According to r2SCAN, the Pd-Pt-Sn compound PdPtSn₄ in #123 has a states at Fermi level with spin-orbit coupling of 0.32 per eV per atom.
At the r2SCAN level, D019 GaTi₃ shows a plasma energy of 2.5 eV, a root mean square Fermi speed of 0.27 ×10⁶ m/s, a states of both spins at Fermi level of 0.54 per eV per atom, an electron phonon coupling lambda of 0.27, a transport electron phonon coupling of 0.29 and a phonon energy below which half of the transport coupling lies of 25 meV.
According to r2SCAN+rVV10, LaHICl in #186 has a hole mass (in the ab plane) of 1.4 m_e and a hole mass (along c) of 10 m_e.
According to revTPSS, the Ti-Pt-Al compound Ti₂PtAl₃ in #194 (remark: doubtful) has a volume of 15.4 Å³ per atom.
At the r2SCAN+rVV10 level, Ba₇I₂Cl₁₂ in #174 shows a volume of 30.9 Å³ per atom.
According to r2SCAN, the In-Sn compound InSn in #194 has a volume of 26.9 Å³ per atom.
According to r2SCAN, the Ba-Pd-Ag-Ga compound Ba₂Pd₄AgGa₃ in #115 has a reflectance (450 nm) of 44 %, a reflectance (550 nm) of 58 %, a reflectance (633 nm) of 57 % and a reflectance (650 nm) of 58 %.
According to r2SCAN, the Ta-Mo-Ir compound Ta₂MoIr in #225 has a nearest neighbours (Ta–Ir) of 2.76 Å and a nearest neighbours (Ta–Mo) of 2.76 Å.
At the r2SCAN+D3(BJ) level, O in Cmme shows a volume of 11.8 Å³ per atom.
At the r2SCAN+rVV10 level, Mg₃Se₂S in #9 shows a hole mass (at 4° from the normal to the ab plane) of 0.83 m_e, a hole mass (at 4° from a) of 2.2 m_e and a hole mass (along b) of 3.3 m_e.
At the r2SCAN level, Ta4BC in P2/m shows a plasma frequency of 4.16 eV, a rms Fermi velocity of 4.35 ×10⁵ m/s, a resistivity times mean free path of 13.2 ×10⁻¹⁶ Ω m², a lowest plasma frequency of 3.88 eV, a highest plasma frequency of 4.63 eV and a resistivity times mean free path along best axis of 10.5 ×10⁻¹⁶ Ω m².
At the r2SCAN+rVV10 level, Li4Np3Se8 in R-3m shows a nearest neighbours (Li–Se) of 2.47 Å, a nearest neighbours (Li–Li) of 2.69 Å and a nearest neighbours (Np–Se) of 2.82 Å.
According to r2SCAN, the Gd-Cu-Sn compound GdCu₂Sn₂ in #129 has a states at Fermi level with spin-orbit coupling of 0.30 per eV per atom.
According to r2SCAN, the Sc-Cu-Ga compound Sc₅Cu₂Ga₅ in #12 has an electrons per atom (filled shells, Sc 3d) of 1.8, a band centre from the Fermi level (filled shells, Sc 3d) of -1.63 eV, an electrons per atom (filled shells, Cu 3d) of 9.7, a band centre from the Fermi level (filled shells, Cu 3d) of -3.47 eV, an electrons per atom (filled shells, Ga 4s) of 1.2 and a band centre from the Fermi level (filled shells, Ga 4s) of -6.59 eV.
According to r2SCAN, nickel gold antimonide (NiAuSb₄) in #14 has a shear modulus of 45.2 GPa, a Young's modulus of 116 GPa, a Poisson ratio of 0.28, a density of 9.02 g/cm³, a hydrostatic bulk modulus of 88.7 GPa and a universal anisotropy index of 0.38.
At the r2SCAN+rVV10 level, Y4Te2SeS4 in C2/m (at 300 K) shows a lattice thermal conductivity of 3.0 W/(m K), an isotopically pure lattice thermal conductivity of 3.0 W/(m K), a lattice thermal conductivity in 100 nm grains of 2.1 W/(m K), a lattice thermal diffusivity of 2.0 mm²/s, an isochoric heat capacity of 1.46 MJ/(m³ K) and a heat capacity weighted anharmonic linewidth percent of frequency of 1.7.